Computed values

formula & symmetry & theory & remark & total magnetic moment [μB/formula unit] \\
\hline
Rh$_{2}$O$_{3}$ & Pbcn, no. 60 & DFT-r2SCAN & - & 0.00 \\
VMg$_{4}$O$_{5}$ & I4/m, no. 87 & DFT-r2SCAN & not the ground state & 3.0 \\